Computed values

At the PBEsol + spin-orbit coupling level, rock-salt InTe shows a ρ(300 K) of 19 micro-ohm cm. According to r2SCAN, CaNiSi$_2$ (R3m) has a ρ(300 K) of 20 micro-ohm cm.